## IrLaKO4 (space group No. 107)
SevenNet-l3i5 (machine-learned potential) results
unit cell volume: 199.8 Å³
number of formula units Z: 2

## Ba2InBi (space group Amm2)
PBE results
unit cell volume (8 atoms): 338.0 Å³
volume per atom: 42.25 Å³

## ScMgZn (space group P63/mmc)
r²SCAN results
unit cell volume (6 atoms): 115.4 Å³
volume per atom: 19.24 Å³

## V2CuK2O8 (space group No. 4)
r²SCANh results
unit cell volume: 402.5 Å³
number of atoms in the cell: 26
volume per atom: 15.48 Å³

## Nb2ZrHf3N6 (space group No. 156)
PBEsol results
unit cell volume (12 atoms): 134.5 Å³

## VHfLi2 (space group No. 47)
PBE results
unit cell volume: 69.79 Å³
number of atoms in the cell: 4

## NiCu3O6 (space group No. 12)
HSE06 results
unit cell volume: 208.8 Å³
number of atoms in the cell: 20

## SrHCl (space group P63/mmc)
PBEsol results
unit cell volume: 115.5 Å³
number of atoms in the cell: 6
volume per atom: 19.26 Å³

## Cu3Cd2Si (space group No. 194)
PBEsol results
unit cell volume: 171.5 Å³
number of formula units Z: 2
volume per atom: 14.29 Å³

## HgTl2Cl2 (space group I4/mmm)
r²SCAN results
unit cell volume: 363.0 Å³
number of atoms in the cell: 10

## Cu8Ba3TlTe2Se6 (space group No. 123)
r²SCAN results
unit cell volume (Z = 1): 452.2 Å³

## Pb5C4Ge (space group No. 160)
LDA results
unit cell volume (hexagonal axes): 576.8 Å³
number of formula units Z: 3
volume per atom: 19.23 Å³

## AgBaBr6 (space group No. 12)
r²SCAN results
unit cell volume (Z = 2): 505.9 Å³

## CdTl2O2 (space group No. 164)
r²SCAN+rVV10 results
unit cell volume (5 atoms): 91.85 Å³

## TaSi3C2Ge2 (space group P3m1)
GFN1-xTB (tight binding) results
unit cell volume (Z = 1): 122.8 Å³

## Sc2Y (space group No. 166)
optPBE-vdW results
unit cell volume (hexagonal axes): 241.8 Å³
number of formula units Z: 3

## Sc2AsO2 (space group No. 139)
LDA results
unit cell volume: 143.3 Å³
number of formula units Z: 2

## Ir3MnY2 (space group No. 194)
r²SCAN results
unit cell volume: 213.5 Å³
number of atoms in the cell: 12

## Sb4Ga2PNAs4 (space group C222)
PBE results
unit cell volume (24 atoms): 619.0 Å³

## Pt2MnNb (space group No. 139)
PBEsol results
remark: not the ground state
unit cell volume (Z = 2): 117.9 Å³

## ZnSiN2 (space group P21/c)
r²SCAN results
unit cell volume (Z = 4): 173.1 Å³

## Rb2PoBr6 (space group I4/m)
r²SCAN results
unit cell volume (18 atoms): 663.2 Å³

## Zr2MgN (space group No. 12)
PBEsol results
unit cell volume: 140.6 Å³
number of atoms in the cell: 8

## Ge2Si3 (space group No. 166)
GFN1-xTB (tight binding) results
unit cell volume (hexagonal axes): 686.6 Å³
number of formula units Z: 6

## Ba2CsO6At (space group No. 148)
HISS results
unit cell volume (hexagonal axes): 586.5 Å³
number of formula units Z: 3

## Li5Mg (space group No. 189)
HSE06 results
unit cell volume (6 atoms): 123.2 Å³

## Bi2HgO6 (space group No. 136)
SevenNet-l3i5 (machine-learned potential) results
unit cell volume (18 atoms): 270.7 Å³
volume per atom: 15.04 Å³

## ZrHf3N4 (space group No. 221)
PBEsol results
unit cell volume: 92.08 Å³
number of formula units Z: 1

## Ru2Ni2La3P4 (space group No. 164)
r²SCAN results
unit cell volume: 207.4 Å³
number of formula units Z: 1

## Zn2Ce (space group No. 74)
PBE results
unit cell volume (Z = 4): 251.9 Å³

## LiNiO2 (space group C2/m)
r²SCAN+U results
unit cell volume: 66.96 Å³
number of atoms in the cell: 8
volume per atom: 8.370 Å³

## LiSr4BiTe3 (space group Pmmn)
r²SCAN results
unit cell volume: 634.1 Å³
number of formula units Z: 2
volume per atom: 35.23 Å³